formula  space group  method  result
Ti3PdZn4  P4/mmm  DFT-r2SCAN  plasma frequency ωp 2.48 eV; RMS Fermi velocity 3.00 ×10⁵ m/s; product of resistivity and mean free path 25.0 ×10⁻¹⁶ Ω m²; ħω_p,min 0.73 eV; maximum plasma energy ħω_p 2.99 eV; ρλ product along the best axis 17.4 ×10⁻¹⁶ Ω m²
Pd6InGe  P4/mmm  DFT-r2SCAN  plasma frequency ωp 3.85 eV; RMS Fermi velocity 3.61 ×10⁵ m/s; product of resistivity and mean free path 13.7 ×10⁻¹⁶ Ω m²; ħω_p,min 3.82 eV; maximum plasma energy ħω_p 3.92 eV; ρλ product along the best axis 12.6 ×10⁻¹⁶ Ω m²
Ni2PtSn6  P-31m  DFT-r2SCAN  plasma frequency ωp 5.13 eV; RMS Fermi velocity 6.73 ×10⁵ m/s; product of resistivity and mean free path 13.3 ×10⁻¹⁶ Ω m²; ħω_p,min 4.36 eV; maximum plasma energy ħω_p 5.48 eV; ρλ product along the best axis 12.2 ×10⁻¹⁶ Ω m²
CuMg14FeO16  Pmmm  r2SCAN+U  plasma frequency ωp 1.10 eV; RMS Fermi velocity 2.10 ×10⁵ m/s; product of resistivity and mean free path 95.1 ×10⁻¹⁶ Ω m²; ħω_p,min 0.11 eV; maximum plasma energy ħω_p 1.73 eV; ρλ product along the best axis 41.0 ×10⁻¹⁶ Ω m²
Ni2Cu3Ga8  Cmmm  DFT-r2SCAN  plasma frequency ωp 7.19 eV; RMS Fermi velocity 10.3 ×10⁵ m/s; product of resistivity and mean free path 9.99 ×10⁻¹⁶ Ω m²; ħω_p,min 6.91 eV; maximum plasma energy ħω_p 7.52 eV; ρλ product along the best axis 9.23 ×10⁻¹⁶ Ω m²
Ti4Rh5Zn  P4/mmm  DFT-r2SCAN  plasma frequency ωp 4.17 eV; RMS Fermi velocity 3.40 ×10⁵ m/s; product of resistivity and mean free path 10.1 ×10⁻¹⁶ Ω m²; ħω_p,min 1.50 eV; maximum plasma energy ħω_p 5.00 eV; ρλ product along the best axis 7.04 ×10⁻¹⁶ Ω m²
RhIr8  I4/mmm  DFT-r2SCAN  plasma frequency ωp 8.86 eV; RMS Fermi velocity 6.88 ×10⁵ m/s; product of resistivity and mean free path 4.60 ×10⁻¹⁶ Ω m²; ħω_p,min 8.81 eV; maximum plasma energy ħω_p 8.89 eV; ρλ product along the best axis 4.55 ×10⁻¹⁶ Ω m²
YNi4Ga  P-6m2  DFT-r2SCAN  plasma frequency ωp 3.40 eV; RMS Fermi velocity 3.12 ×10⁵ m/s; product of resistivity and mean free path 14.4 ×10⁻¹⁶ Ω m²; ħω_p,min 2.67 eV; maximum plasma energy ħω_p 4.52 eV; ρλ product along the best axis 8.54 ×10⁻¹⁶ Ω m²
La2Mg16Al  R3m  DFT-r2SCAN  plasma frequency ωp 2.75 eV; RMS Fermi velocity 4.93 ×10⁵ m/s; product of resistivity and mean free path 34.7 ×10⁻¹⁶ Ω m²; ħω_p,min 2.71 eV; maximum plasma energy ħω_p 2.82 eV; ρλ product along the best axis 31.3 ×10⁻¹⁶ Ω m²
Mo2Pd4Pt3  P-1  DFT-r2SCAN  plasma frequency ωp 3.37 eV; RMS Fermi velocity 3.08 ×10⁵ m/s; product of resistivity and mean free path 14.7 ×10⁻¹⁶ Ω m²; ħω_p,min 2.93 eV; maximum plasma energy ħω_p 3.67 eV; ρλ product along the best axis 12.7 ×10⁻¹⁶ Ω m²
La6Ir2TeSe3  C2/m  r2SCAN+rVV10  plasma frequency ωp 1.93 eV; RMS Fermi velocity 2.90 ×10⁵ m/s; product of resistivity and mean free path 43.1 ×10⁻¹⁶ Ω m²; ħω_p,min 1.22 eV; maximum plasma energy ħω_p 2.29 eV; ρλ product along the best axis 30.2 ×10⁻¹⁶ Ω m²
CaCu2Ge2  P4/nmm  DFT-r2SCAN  plasma frequency ωp 5.94 eV; RMS Fermi velocity 8.15 ×10⁵ m/s; product of resistivity and mean free path 11.7 ×10⁻¹⁶ Ω m²; ħω_p,min 5.33 eV; maximum plasma energy ħω_p 6.23 eV; ρλ product along the best axis 10.5 ×10⁻¹⁶ Ω m²
Mg2Sb  C2/m  DFT-r2SCAN  plasma frequency ωp 5.24 eV; RMS Fermi velocity 8.99 ×10⁵ m/s; product of resistivity and mean free path 17.0 ×10⁻¹⁶ Ω m²; ħω_p,min 3.61 eV; maximum plasma energy ħω_p 6.10 eV; ρλ product along the best axis 13.0 ×10⁻¹⁶ Ω m²
Pt5Ga3  Cmmm  DFT-r2SCAN  plasma frequency ωp 4.90 eV; RMS Fermi velocity 6.59 ×10⁵ m/s; product of resistivity and mean free path 14.6 ×10⁻¹⁶ Ω m²; ħω_p,min 3.43 eV; maximum plasma energy ħω_p 5.93 eV; ρλ product along the best axis 10.2 ×10⁻¹⁶ Ω m²
tetragonal tungsten bronze Sr3Nb5O15  -  DFT-r2SCAN  plasma frequency ωp 2.22 eV; RMS Fermi velocity 4.60 ×10⁵ m/s; product of resistivity and mean free path 48.1 ×10⁻¹⁶ Ω m²; ħω_p,min 1.28 eV; maximum plasma energy ħω_p 3.39 eV; ρλ product along the best axis 21.7 ×10⁻¹⁶ Ω m²
CaBi2TeO8  Cmmm  DFT-r2SCAN  plasma frequency ωp 2.02 eV; RMS Fermi velocity 4.13 ×10⁵ m/s; product of resistivity and mean free path 51.1 ×10⁻¹⁶ Ω m²; ħω_p,min 0.90 eV; maximum plasma energy ħω_p 2.57 eV; ρλ product along the best axis 31.5 ×10⁻¹⁶ Ω m²
Sr8Bi5S  I-4  r2SCAN+rVV10  plasma frequency ωp 1.43 eV; RMS Fermi velocity 2.32 ×10⁵ m/s; product of resistivity and mean free path 59.7 ×10⁻¹⁶ Ω m²; ħω_p,min 1.43 eV; maximum plasma energy ħω_p 1.44 eV; ρλ product along the best axis 58.5 ×10⁻¹⁶ Ω m²
Co4Ir5  I4/mmm  DFT-r2SCAN  plasma frequency ωp 2.98 eV; RMS Fermi velocity 2.02 ×10⁵ m/s; product of resistivity and mean free path 12.4 ×10⁻¹⁶ Ω m²; ħω_p,min 2.65 eV; maximum plasma energy ħω_p 3.55 eV; ρλ product along the best axis 9.11 ×10⁻¹⁶ Ω m²
Zr3Mn8Si  Cm  DFT-r2SCAN  plasma frequency ωp 1.27 eV; RMS Fermi velocity 1.31 ×10⁵ m/s; product of resistivity and mean free path 46.5 ×10⁻¹⁶ Ω m²; ħω_p,min 0.83 eV; maximum plasma energy ħω_p 1.79 eV; ρλ product along the best axis 28.1 ×10⁻¹⁶ Ω m²
Ca3Pt9SiB2  P-3m1  DFT-r2SCAN  plasma frequency ωp 3.47 eV; RMS Fermi velocity 5.40 ×10⁵ m/s; product of resistivity and mean free path 23.6 ×10⁻¹⁶ Ω m²; ħω_p,min 3.36 eV; maximum plasma energy ħω_p 3.67 eV; ρλ product along the best axis 22.9 ×10⁻¹⁶ Ω m²
ReTc2N  P-6m2  DFT-r2SCAN  plasma frequency ωp 6.03 eV; RMS Fermi velocity 6.21 ×10⁵ m/s; product of resistivity and mean free path 8.55 ×10⁻¹⁶ Ω m²; ħω_p,min 5.32 eV; maximum plasma energy ħω_p 7.25 eV; ρλ product along the best axis 6.02 ×10⁻¹⁶ Ω m²
Ti5Ru4Ir  P4/mmm  DFT-r2SCAN  plasma frequency ωp 3.91 eV; RMS Fermi velocity 4.98 ×10⁵ m/s; product of resistivity and mean free path 16.8 ×10⁻¹⁶ Ω m²; ħω_p,min 3.56 eV; maximum plasma energy ħω_p 4.07 eV; ρλ product along the best axis 15.2 ×10⁻¹⁶ Ω m²
Nb3Ru4Zn  P4/mmm  DFT-r2SCAN  plasma frequency ωp 3.40 eV; RMS Fermi velocity 4.05 ×10⁵ m/s; product of resistivity and mean free path 18.9 ×10⁻¹⁶ Ω m²
Ta3AlB8  P6/mmm  DFT-r2SCAN  plasma frequency ωp 6.06 eV; RMS Fermi velocity 7.45 ×10⁵ m/s; product of resistivity and mean free path 10.6 ×10⁻¹⁶ Ω m²; ħω_p,min 5.05 eV; maximum plasma energy ħω_p 6.51 eV; ρλ product along the best axis 9.03 ×10⁻¹⁶ Ω m²